Computed values

Calculations on NaAlSi (space group P63/mmc) with r²SCAN yield a unit cell volume of 140.2 Å³ and a number of atoms in the cell of 6.